DFT results

| formula | symmetry | method | remark | result |
|---|---|---|---|---|
| Cs2SeBr6 | #225 | rev-vdW-DF2 | - | cell volume V 1227 Å³; number of formula units Z 4 |
| Mg2Sr Laves phase | - | DFT (r2SCAN) | - | cell volume (12 atoms) 375.4 Å³; volume per atom 31.28 Å³ |
| HgPbSe2 | #166 | DFT (PBE) | - | cell volume (hexagonal axes, 12 atoms) 325.3 Å³ |
| Ba15O14 | #69 | optB86b-vdW | - | unit cell volume 2532 Å³; number of atoms in the cell 116 |
| Cu2ZnGeTeS3 | Cm | DFT (r2SCAN) | - | conventional cell volume (Z = 2) 327.4 Å³ |
| TmCs2Te3O12 | #166 | DFT (r2SCAN) | - | unit-cell volume (hexagonal axes, 54 atoms) 864.5 Å³ |
| NbSc2O5 | #14 | DFT (r2SCAN) | - | unit cell volume (Z = 8) 771.8 Å³ |
| Zn2Cu2Ca3P4 | #164 | DFT (r2SCAN) | - | unit cell volume (11 atoms) 204.8 Å³ |
| NiPtGeSi | #6 | SevenNet-0 (machine-learned potential) | - | volume of the conventional unit cell 115.5 Å³; number of formula units Z 2 |
| Pt3CaP | #107 | DFT (PBEsol) | - | volume of the conventional unit cell (10 atoms) 170.9 Å³; volume per atom 17.09 Å³ |
| CuPt4Sb3 | #194 | r2SCAN+rVV10 | - | unit cell volume 308.8 Å³; number of atoms in the cell 16 |
| PbFCl-type LaSF | - | DFT (r2SCAN) | - | volume of the unit cell 114.2 Å³; number of formula units Z 2 |
| W2RuIr9 | P4/mmm | DFT (r2SCAN) | - | volume of the conventional unit cell 172.2 Å³; number of atoms in the cell 12 |
| ZnNi2MoP3 | #6 | r2SCAN+rVV10 | - | conventional cell volume (70 atoms) 940.1 Å³ |
| pyrite-type SiP2 | Pa-3 | DFT-LDA | - | unit-cell volume 181.7 Å³; number of atoms in the cell 12; volume per atom 15.14 Å³ |
| CuLi2O2F | #12 | DFT (r2SCAN) | - | unit cell volume 215.8 Å³; number of atoms in the cell 24 |
| Sc4InC2Pb | #187 | PET-OMAD-S (machine-learned potential) | - | unit cell volume 146.1 Å³; number of formula units Z 1; volume per atom 18.26 Å³ |
| MoSr2OS3 | #71 | DFT (r2SCAN) | - | cell volume 292.2 Å³; number of formula units Z 2; volume per atom 20.87 Å³ |
| WNb | Pm-3m | PW91 | - | volume of the unit cell 34.16 Å³; number of atoms in the cell 2 |
| Mg2SiTe3Se | #8 | SevenNet-0 (machine-learned potential) | doubtful: it relaxed to a cell whose proportions differ from the given one's by over 8% | unit cell volume (14 atoms) 453.6 Å³ |
| Ti5C4O | #71 | SevenNet-l3i5 (machine-learned potential) | - | volume of the unit cell 203.1 Å³; number of formula units Z 2; volume per atom 10.15 Å³ |
| Na2LiMnH6 | P-3m1 | DFT (PBEsol) | - | unit-cell volume (Z = 1) 111.0 Å³ |
| Ti4HfN4 | #15 | DFT (r2SCAN) | - | unit cell volume 397.8 Å³; number of formula units Z 4 |
| Rh4As4Te3Se | #146 | MACE-MPA-0 (machine-learned potential) | - | unit-cell volume (hexagonal axes) 714.2 Å³; number of atoms in the cell 36 |
| Zn | #220 | SevenNet-l3i5 (machine-learned potential) | - | unit-cell volume (12 atoms) 192.6 Å³ |
| SnIrTiLi | #216 | DFT (r2SCAN) | - | unit cell volume 247.1 Å³; number of formula units Z 4; volume per atom 15.44 Å³ |
| ZnGeN2 | #160 | DFT-LDA | - | unit cell volume (hexagonal axes, 12 atoms) 134.7 Å³ |
| BaSrCoVO6 | F-43m | PET-OMat-S (machine-learned potential) | - | unit cell volume 476.5 Å³; number of atoms in the cell 40 |
| chalcopyrite MgGeP2 | - | SG4 | - | volume of the conventional unit cell (16 atoms) 347.5 Å³ |
| ThO2 | #189 | r2SCAN+rVV10 | - | unit cell volume 120.4 Å³; number of atoms in the cell 9 |
| 4H-SnS2 | - | rev-vdW-DF2 | - | conventional cell volume (Z = 2) 138.9 Å³ |
| clinosafflorite (CoAs2) | - | DFT (r2SCAN) | - | unit cell volume (Z = 4) 184.0 Å³ |